Computed values

Y3Mg3Rh2Au (P-62m) / r2SCAN / width of hyperbolic range 0.00 eV / mean interband ε2 from 800 to 2500 nm 44